DFT results

BiOS (space group I4/mmm), hydrogen interstitial (H_i)
functional: r²SCAN+rVV10, against HSE06's band edges
depth ΔE of the deepest defect level from the closer of Ec and Ev: 0.13 eV
defect donor level below the conduction band edge: 0.13 eV
acceptor level position above Ev: 0.96 eV
ΔE_form(H_i, q = +1) at the VBM: 0.61 eV

HgMgTe2 (space group R3m), hydrogen interstitial (H_i)
functional: r²SCAN+rVV10, against HSE06's band edges
depth ΔE of the deepest defect level from the closer of Ec and Ev: 0.14 eV
defect donor level below the conduction band edge: 0.14 eV
acceptor level position above Ev: 0.88 eV
ΔE_form(H_i, q = +1) at the VBM: 0.95 eV